triclinic Hf₂Nb₂TaTi₃C₈ in P1 | r2SCAN | conventional cell volume (16 atoms): 178.0 Å³
rhombohedral GaAlAs₂ in R3̄m | PET-MAD-S 1.6 (machine-learned potential) | volume of the unit cell (hexagonal axes): 223.7 Å³ | number of formula units Z: 3 | volume per atom: 18.64 Å³
monoclinic K₃Cu₃W₂S₇ in P2₁ | r2SCAN | unit-cell volume (60 atoms): 1538 Å³
Li2TaNbSe6 in R3 | PBEsol | volume of the conventional unit cell (hexagonal axes): 642.3 Å³ | number of formula units Z: 3
LiMgCd3Zn3InS9 in Pm | r2SCAN+rVV10 | unit cell volume: 799.2 Å³ | number of atoms in the cell: 36
monoclinic Ca₄CTeI₂ in C2/m | SevenNet-l3i5 (machine-learned potential) | cell volume: 486.6 Å³ | number of atoms in the cell: 16
SrCaFeF6 in Imm2 | r2SCAN | cell volume V: 240.1 Å³ | number of formula units Z: 2 | volume per atom: 13.34 Å³
tetragonal LaPt₃Si in P4mm | r2SCAN | volume of the conventional unit cell (Z = 1): 93.70 Å³
hexagonal tungsten mononitride in P6₃/mmc | PBEsol | unit cell volume (4 atoms): 39.69 Å³ | volume per atom: 9.923 Å³
monoclinic BeCd₂Te₂Se in Cm | r2SCAN | cell volume V: 692.8 Å³ | number of formula units Z: 4
In2VAsSe6 in P2/c | r2SCAN+rVV10 | unit-cell volume (Z = 2): 509.8 Å³ | volume per atom: 25.49 Å³
monoclinic gadolinium metaborate in P2₁/c | r2SCAN | unit cell volume: 456.0 Å³ | number of formula units Z: 4
orthorhombic Ta₂Mo₃Co₃ in Amm2 | PET-OMat-S (machine-learned potential) | unit cell volume: 232.5 Å³ | number of formula units Z: 2
KLiPdCl6 in P312 | PET-OMat-S (machine-learned potential) | cell volume V: 250.3 Å³ | number of atoms in the cell: 9 | volume per atom: 27.81 Å³
tetragonal CoAg₂Cu in P4/mmm | SevenNet-0 (machine-learned potential) | conventional cell volume: 58.95 Å³ | number of atoms in the cell: 4
orthorhombic barium aluminum pentafluoride in P2₁2₁2₁ | HSE06 | cell volume (Z = 4): 390.3 Å³ | volume per atom: 13.94 Å³
rhombohedral Ca₂Zn₃STe₄ in R3m | MACE-MPA-0 (machine-learned potential) | volume of the conventional unit cell (hexagonal axes, Z = 3): 987.0 Å³ | volume per atom: 32.90 Å³
monoclinic Sr₂PdPt in P2₁/m | r2SCAN | cell volume (8 atoms): 213.4 Å³
orthorhombic La₂Co₄Sb₃As in Amm2 | r2SCAN | cell volume: 393.3 Å³ | number of formula units Z: 2
rhombohedral Ru₃IrGa₄ in R3̄m | PBEsol | volume of the conventional unit cell (hexagonal axes): 324.1 Å³ | number of atoms in the cell: 24 | volume per atom: 13.50 Å³
NiIr3 in I4/mmm | r2SCAN+rVV10 | cell volume: 106.4 Å³ | number of formula units Z: 2
hexagonal RbCuTe in P6₃/mmc | r2SCAN+rVV10 | cell volume V (Z = 2): 181.3 Å³
cubic Ta₃Pt in Pm3̄n | r2SCAN+rVV10 | cell volume: 136.5 Å³ | number of atoms in the cell: 8 | volume per atom: 17.06 Å³
triclinic Zn₃Cd₂HgS₆ in P1 | Stillinger-Weber (force field) | conventional cell volume: 267.0 Å³ | number of formula units Z: 1
HfFe2 in Fd-3m | PBEsol | unit cell volume: 324.8 Å³ | number of formula units Z: 8
A15 V3Si in Pm-3n | r2SCAN | volume of the unit cell (8 atoms): 102.3 Å³
MnPd2Cd in P2/m | r2SCAN | volume of the conventional unit cell (8 atoms): 127.1 Å³ | volume per atom: 15.89 Å³
MgPd2Zn3 in P6/mmm | rev-vdW-DF2 | unit cell volume (6 atoms): 97.14 Å³
orthorhombic Ir₂NiCuAl₄ in Cmmm | PBEsol | conventional cell volume (Z = 2): 205.5 Å³
tetragonal InAl₄N₄As in I4̄ | PBEsol | volume of the conventional unit cell: 265.3 Å³ | number of atoms in the cell: 20
tetragonal K₂BeO₂ in I4/mmm | PBEsol | unit cell volume (10 atoms): 179.2 Å³
tetragonal Ni₁₄BeGe₅ in P4/nmm | r2SCAN | unit-cell volume: 437.2 Å³ | number of formula units Z: 2 | volume per atom: 10.93 Å³